Computed values

Formula	Symmetry	Functional	Remark	Result
pyrochlore holmium digermanate	-	r2SCAN	-	cell volume 963.6 Å³; number of formula units Z 8
Na3LiMn2O6	C2/m, #12	r2SCAN+U	-	cell volume 233.3 Å³; number of formula units Z 2; volume per atom 9.720 Å³
C4H8N10S8	P-1, #2	BLYP+D3	-	cell volume (30 atoms) 406.8 Å³
HfCo2Ni2Al3	P-4m2, #115	r2SCAN	-	cell volume (Z = 1) 100.6 Å³; volume per atom 12.58 Å³
BaAgSeF	P4/nmm, #129	PET-OMAD-S+D3(BJ) (machine-learned potential)	-	cell volume 165.0 Å³; number of formula units Z 2; volume per atom 20.62 Å³
Tl6WO12	R-3	PET-OMAD-S (machine-learned potential)	-	cell volume (hexagonal axes) 774.6 Å³; number of atoms in the cell 57
Hf2TaRu5B2	P4/mbm	r2SCAN	-	cell volume 272.6 Å³; number of atoms in the cell 20
Li2Sr2Mg2O5	P-3m1, #164	PBE	-	cell volume (11 atoms) 132.6 Å³; volume per atom 12.05 Å³
Sr2Lu2AgAuS6	Amm2, #38	r2SCAN	-	cell volume 536.6 Å³; number of formula units Z 2; volume per atom 22.36 Å³
Cs2LaYZn2Te6	C2/m, #12	PBE	-	cell volume 937.0 Å³; number of atoms in the cell 24
Y5Ru2	C2/c, #15	r2SCAN	-	cell volume 730.0 Å³; number of formula units Z 4; volume per atom 26.07 Å³
InB3AsSb3	Amm2, #38	TM	-	cell volume (Z = 2) 324.8 Å³
Ce5AsS4	I4/mmm, #139	r2SCAN	-	cell volume 505.4 Å³; number of atoms in the cell 20
SrYSnSb3	P4mm	r2SCAN	-	cell volume (6 atoms) 178.5 Å³
Rb2Hg2SnI4	I4/mmm, #139	PBEsol	-	cell volume (Z = 2) 688.3 Å³
Mg3ZnO4	Cmmm	rigid-ion Morse (force field)	-	cell volume 150.5 Å³; number of formula units Z 2
Ag2Ga2SeSTe2	C2, #5	PBEsol	-	cell volume 412.6 Å³; number of formula units Z 2
K2AcLuSe4	P2/m	r2SCAN+SOC	-	cell volume (8 atoms) 250.5 Å³; volume per atom 31.31 Å³
Y2CoCu	P4/mmm, #123	r2SCAN	not the ground state	cell volume (4 atoms) 80.82 Å³
B3 zinc(II) oxide	-	optB88-vdW+U	-	cell volume (Z = 4) 88.42 Å³
MgTiO3	I4/mcm	PBE	-	cell volume (20 atoms) 212.9 Å³
MoAs2 (molybdenum diarsenide)	P63/mmc, #194	r2SCAN	-	cell volume 114.6 Å³; number of atoms in the cell 6
AgBGeO4	I-4, #82	vdW-DF2	-	cell volume (Z = 2) 180.3 Å³; volume per atom 12.88 Å³
AuAg	C2/m, #12	PBEsol	-	cell volume (4 atoms) 67.09 Å³